When Zr4Al3C6 (P63/mmc) is calculated with DFT-r2SCAN, the cell volume (Z = 2) is 320.8 Å³.